Computed values

Mg2Ni3Zn (space group R-3m)
functional: r2SCAN meta-GGA
worst-axis resistivity scaling figure of merit ρ_0 × λ: 12.2 ×10⁻¹⁶ Ω m²

ZrRhSi (space group P-62m, hexagonal)
functional: r2SCAN meta-GGA
worst-axis resistivity scaling figure of merit ρ_0 × λ: 23.8 ×10⁻¹⁶ Ω m²

SrZnSi2 (space group Pnma)
functional: r2SCAN meta-GGA
worst-axis resistivity scaling figure of merit ρ_0 × λ: 151 ×10⁻¹⁶ Ω m²

Ir3Te2Se6 (space group R-3, rhombohedral)
functional: r2SCAN meta-GGA
worst-axis resistivity scaling figure of merit ρ_0 × λ: 56.6 ×10⁻¹⁶ Ω m²

BiMo6Se8 (space group R-3, rhombohedral)
functional: r2SCAN meta-GGA
worst-axis resistivity scaling figure of merit ρ_0 × λ: 63.5 ×10⁻¹⁶ Ω m²

Ca8Au3As2 (space group Cmmm)
functional: r2SCAN meta-GGA
worst-axis resistivity scaling figure of merit ρ_0 × λ: 76.5 ×10⁻¹⁶ Ω m²

Sc3Rh3Ga8 (space group Immm)
functional: r2SCAN meta-GGA
worst-axis resistivity scaling figure of merit ρ_0 × λ: 25.9 ×10⁻¹⁶ Ω m²

CaLaPdGe2 (space group C2/m)
functional: r2SCAN meta-GGA
worst-axis resistivity scaling figure of merit ρ_0 × λ: 59.6 ×10⁻¹⁶ Ω m²

V6C2N (space group P-31m, trigonal)
functional: r2SCAN meta-GGA
worst-axis resistivity scaling figure of merit ρ_0 × λ: 18.8 ×10⁻¹⁶ Ω m²

Hf4C2O (space group C2/m)
functional: r2SCAN meta-GGA
worst-axis resistivity scaling figure of merit ρ_0 × λ: 31.8 ×10⁻¹⁶ Ω m²

La6AuSe5 (space group C2/m, monoclinic)
functional: r2SCAN+rVV10
worst-axis resistivity scaling figure of merit ρ_0 × λ: 44.4 ×10⁻¹⁶ Ω m²

Cr5MnSi2 (space group P-4m2, tetragonal)
functional: r2SCAN meta-GGA
worst-axis resistivity scaling figure of merit ρ_0 × λ: 12.7 ×10⁻¹⁶ Ω m²
spin polarization of the current: -19 %